Calculated properties

## (10-16) trigonal BiSbTe4 surface (No. 156)
r²SCAN results
surface energy: 0.27 J m⁻²

## (010) orthorhombic Ba8IrPt2Au surface (No. 65), Ba-terminated, with Ba and Ba4IrPt2Au beneath
r²SCAN results
surface energy: 0.43 J m⁻²